Simulation summary

CoRh₃Bi₄S₄ (R3) was studied in DFT (r2SCAN), where its unit-cell volume (hexagonal axes, Z = 3) equals 691.4 Å³. Mn2RhB2 (Cmmm) was studied in r2SCAN+rVV10, where its unit cell volume (10 atoms) equals 99.23 Å³.